{"compound": "orthorhombic Tl2Ni2VS4", "space_group": "#21", "method": "DFT (PBEsol)", "ρ_calc [g/cm3]": 6.63, "electronic density of states at the Fermi level N(EF) [per eV per atom]": 0.75}